{"formula": "MgAlH₅ (magnesium aluminum hydride)", "sg": "No. 15", "xc": "r²SCAN", "cell volume V (28 atoms) [Å³]": 263.5}
{"formula": "Sr₄BaS₅ (strontium barium sulfide)", "sg": "No. 139", "xc": "MACE-MPA-0 (machine-learned potential)", "unit cell volume [Å³]": 583.5, "number of formula units Z": 2}
{"formula": "Rb₂TiBr₂Cl₄", "sg": "No. 139", "xc": "r²SCAN", "unit cell volume [Å³]": 529.6, "number of formula units Z": 2, "volume per atom [Å³]": 29.42}
{"formula": "SnGeSe4", "sg": "Cmmm", "xc": "PBEsol", "conventional cell volume (12 atoms) [Å³]": 303.7}